FeSbO4 (P-421m) / r2SCAN+U / cell volume V (Z = 2): 133.1 Å³